DFT results

r²SCAN gives SrAl3 (P63/mmc) an elastic stiffness C11 of 102 GPa, an elastic stiffness C12 of 32.4 GPa, an elastic stiffness C13 of 34.2 GPa, an elastic stiffness C33 of 104 GPa and an elastic stiffness C44 of 38.7 GPa.